When NaBeAsO4 in I-4 is calculated with HSE06, the calculated smallest valence-to-conduction band separation at the same k-point is 6.77 eV and the calculated band gap with SOC is 6.48 eV.